Task: estimate the DFT-r2SCAN result for Cu2Ag5Au4 [P2/m].
Answer: energy above the convex hull 37 meV per atom, cohesive energy E_c 3.28 eV/atom, D(E_F) 0.26 per eV per atom, band-structure Sommerfeld coefficient γ_band 6.7 mJ/(mol K²), crystallographic density D_x 13.12 g/cc and DFT+SOC formation energy -0.030 eV/atom

Task: estimate the DFT-r2SCAN result for Y6CO5 [C2/m].
Answer: energy above the convex hull 83 meV per atom, cohesive energy E_c 6.61 eV/atom, D(E_F) 0.26 per eV per atom, band-structure Sommerfeld coefficient γ_band 7.4 mJ/(mol K²) and crystallographic density D_x 6.07 g/cc

Task: estimate the DFT-r2SCAN result for SrIr4P3 [P4/mmm].
Answer: energy above the convex hull 60 meV per atom, cohesive energy E_c 5.82 eV/atom, D(E_F) 0.32 per eV per atom, band-structure Sommerfeld coefficient γ_band 6.08 mJ/(mol K²), crystallographic density D_x 11.65 g/cc and DFT+SOC formation energy -0.740 eV/atom

Task: estimate the DFT-r2SCAN result for CeCo2As2 [I4/mmm].
Answer: energy above the convex hull 41 meV per atom, cohesive energy E_c 4.58 eV/atom, D(E_F) 0.62 per eV per atom, band-structure Sommerfeld coefficient γ_band 7.35 mJ/(mol K²) and crystallographic density D_x 8.17 g/cc

Task: estimate the DFT-r2SCAN result for Ni8Rh6Pt [P-1].
Answer: energy above the convex hull 29 meV per atom, cohesive energy E_c 5.03 eV/atom, D(E_F) 1.01 per eV per atom, band-structure Sommerfeld coefficient γ_band 35.7 mJ/(mol K²), crystallographic density D_x 11.41 g/cc and DFT+SOC formation energy 0.004 eV/atom

Task: estimate the DFT-r2SCAN result for Mg2Pt3Zn4 [C2/m].
Answer: energy above the convex hull 52 meV per atom, cohesive energy E_c 3.50 eV/atom, D(E_F) 0.29 per eV per atom, band-structure Sommerfeld coefficient γ_band 6.03 mJ/(mol K²), crystallographic density D_x 11.18 g/cc and DFT+SOC formation energy -0.552 eV/atom

Q: What does DFT-r2SCAN give for Hf3Ni3PdAs4 [Pm]?
A: The energy above the convex hull is 30 meV per atom, the cohesive energy E_c is 5.21 eV/atom, the D(E_F) is 0.10 per eV per atom, the band-structure Sommerfeld coefficient γ_band is 2.5 mJ/(mol K²), the crystallographic density D_x is 10.31 g/cc and the DFT+SOC formation energy is -0.786 eV/atom.

Q: What does DFT-r2SCAN give for ScHfCu2 [P4/mmm]?
A: The energy above the convex hull is 44 meV per atom, the cohesive energy E_c is 4.72 eV/atom, the D(E_F) is 0.71 per eV per atom, the band-structure Sommerfeld coefficient γ_band is 6.72 mJ/(mol K²), the crystallographic density D_x is 8.60 g/cc and the DFT+SOC formation energy is -0.182 eV/atom.